CdAg2SiO4 (space group I-4); derived from DFT (r2SCAN); band gap of the r2SCAN starting point for G0W0: 0.23 eV